Simulation summary

Crystal	Space group	System	Functional	Remark	Result
ZnMnSn2N4	I-4	-	HSE06	-	calculated minimum direct band gap 0.75 eV
CrLi₂O₈Tc₃	R3m	-	r2SCAN+U	-	Pugh ratio (K/G) 2.06; longitudinal sound velocity v_L 6.95 km s⁻¹; speed of sound (transverse waves) 3.77 km s⁻¹; Debye velocity 4.21 km s⁻¹; characteristic Debye temperature Θ 576 K; minimum lattice thermal conductivity κ_min 1.7 W m-1 K-1
C₃HfTa₂	Immm	-	r²SCAN	-	ΔE_f -0.85 eV atom⁻¹
amorphous ZnSnO3	-	interstitial Cu, mean over sites	HSE06	this method failed its lab check; a learned potential made the glass; only 1 of 6 sites gave a value	(+/0) CTL above the VBM 3.13 eV; (+/0) CTL below the CBM -0.69 eV; (0/-) CTL above the VBM 2.72 eV; (0/-) CTL below the CBM -0.28 eV; (+/-) CTL above the VBM 2.93 eV; (+/-) CTL below the CBM -0.49 eV
BiGaTe	Pm	-	r2SCAN+rVV10	-	F_vib including zero-point energy at 50 K 19 meV atom⁻¹; F_vib including zero-point energy at 100 K 10 meV atom⁻¹; F_vib including zero-point energy at 200 K -21 meV atom⁻¹; F_vib including zero-point energy at 298 K -63 meV atom⁻¹; F_vib including zero-point energy at 600 K -237 meV atom⁻¹; F_vib including zero-point energy at 1000 K -528 meV atom⁻¹
C16H13ClN2S	P-1	-	r2SCAN+rVV10	-	C45 -2.7 GPa; C46 -5.4 GPa; C56 3.1 GPa
HgMgSeTe	P3m1	-	r2SCAN+rVV10	doubtful: it includes the strain energy of another functional's geometry	ΔE_f -0.68 eV atom⁻¹
Lu3Al5O12	Ia-3d	-	r²SCAN	-	magnitude of e²qQ/h at the O site 1.31 MHz; highest O NQR frequency 0.347 MHz